First-principles data

Formula & Symmetry & Theory & Result \\
\hline
strontium chromium vanadium oxide SrCrVO5 & C2/c & r²SCAN+U & principal EFG component V_zz at the Sr site 11.0 ×10²¹ V/m²; η of the EFG at Sr 0.47; magnitude of C_Q(Sr) 81.0 MHz; highest-frequency Sr NQR line 13.3 MHz; principal EFG component V_zz at the Cr site -14.2 ×10²¹ V/m²; η of the EFG at Cr 0.08 \\
AuScO2 & R-3m & SevenNet-l3i5 (machine-learned potential) & atomic volume 14 Å^3/atom \\
MgTe0.4375S0.5625/CdSe0.9375S0.0625 heterojunction on a (001) Zn0.9375Cd0.0625Te substrate & - & HSE06 with spin–orbit coupling & conduction-band edge of CdSe0.9375S0.0625 above that of MgTe0.4375S0.5625 -1.506 eV; valence-band edge of MgTe0.4375S0.5625 above that of CdSe0.9375S0.0625 -0.030 eV; computed band gap E_g of MgTe0.4375S0.5625 2.945 eV; computed band gap E_g of CdSe0.9375S0.0625 1.409 eV \\
C7H5BrO2 & C2/c & r²SCAN & electronic band gap at the r2SCAN level without SOC 3.38 eV \\